First-principles data

According to HSE06 hybrid DFT, cubic Cs2NaAlF6 (space group #225) (under biaxial strain of -2% in the (001) plane) has a wavenumber of the lowest-lying optical phonon at the Brillouin zone centre (negative if imaginary) of 78.80 cm⁻¹.
According to r2SCAN+U, Sr12Co10O27 (space group #1) has an energy above hull (E_hull) of 12 meV per atom and a crystallographic density D_x of 5.28 g cm⁻³.
At the r2SCAN meta-GGA level, SrCu2Sn2 (space group I4/mmm) shows a mean Bader basin volume V_Bader of Sr of 19.9 Å^3, a mean Bader basin volume V_Bader of Cu of 18.0 Å^3 and a mean Bader basin volume V_Bader of Sn of 28.3 Å^3.
According to r2SCAN shifted to the HSE06 gap, Na5HfAs3 (space group P21/c) has a calculated onset energy in excess of the band gap E_g of 0.20 eV, a photon energy at which the direct absorption coefficient reaches 10 μm⁻¹ of 2.69 eV, a coefficient of direct absorption for 589 nm light of 2.4 per μm and a limiting efficiency of a 0.5-micrometre-thick solar cell based on the direct absorption spectrum of 21.8 %.